Eu2DyNbO6 (I4/m)
functional: r²SCAN
E(VB) − E(VB−1) in the spin channel of the valence-band maximum: 0.00 eV

RbNa2MoF6 (Pnnm)
functional: r²SCAN+U
electron effective mass along [001]: 0.60 mₑ
electron effective mass along [100]: 0.61 mₑ
electron effective mass m_e* along the b direction: 0.63 mₑ

post-aragonite BaCO₃, free carriers (electrons)
functional: r²SCAN + SOC
peak τ-scaled power factor σS²/τ at room temperature: 42 ×10¹⁰ W/(m K² s)
peak τ-scaled power factor σS²/τ at 600 K: 67 ×10¹⁰ W/(m K² s)
peak τ-scaled power factor σS²/τ at 900 K: 76 ×10¹⁰ W/(m K² s)

Ta₅Pb₂C₃ (R3̄m)
functional: PET-OMAD-S (machine-learned potential)
elastic constant C44: 56.19 GPa
Poisson's ratio (Voigt–Reuss–Hill average): 0.339
polycrystalline P-wave velocity: 4.149 km s⁻¹
polycrystalline shear wave velocity: 2.050 km s⁻¹
θ_D from elastic constants: 278.1 K

LaMn₂Al₉ (P6/mmm)
functional: r²SCAN
number of electrons in occupied 5d states per La atom: 1.9
centroid of the occupied La 5d PDOS (E_F = 0): -2.34 eV
number of electrons in occupied 4f states per La atom: 0.2
centroid of the occupied La 4f PDOS (E_F = 0): -0.97 eV
number of electrons in occupied 3d states per Mn atom: 6.2
centroid of the occupied Mn 3d PDOS (E_F = 0): -1.90 eV

AlTi₄N₃ (P6₃/mmc)
functional: r²SCAN+D4
formation energy: -1.7 eV per atom

BaSbSe2F (P21/c), sheet, 2 layers
functional: rVV10
remark: doubtful
hole effective mass m_h* harmonically averaged over directions: 0.553 mₑ

AlInSi2S6 (Cm)
functional: r²SCAN+D3(BJ)
V/N: 21 A^3/atom